Calculated properties

Formula & Space group & Theory & Mean nearest-neighbour (NN) distance of germanium for a coordination number of 6 [Å] & Mean nearest-neighbour (NN) distance of hafnium for a coordination number of 6 [Å] \\
\hline
Hf$_3$Mg$_2$GeO$_{10}$ & Cm & r2SCAN & 1.951 & 2.084 \\